First-principles data

According to r2SCAN, MnTl3 intermetallic (P42/mnm, tetragonal) has a total magnetic moment per atom of 0.0 Bohr magnetons per atom.